DFT results

* Ga2Ti4VTa (I4/mmm): r2SCAN (remark: another spin order may be lower) total magnetic moment 0.54 μB per formula unit
* VTi2S2Se4 (P3m1): PBE (remark: another spin order may be lower) magnetic moment 1.03 μB/formula unit